First-principles data

Formula & Symmetry & Method & Result \\
\hline
BaCrN$_{3}$ & P2$_{1}$/m & r2SCAN meta-GGA & Cr local moment 1.13 μ_B \\
double perovskite Eu$_{2}$MgIrO$_{6}$ & - & r2SCAN meta-GGA & Eu local moment 6.21 μ_B; Ir local moment -0.69 μ_B \\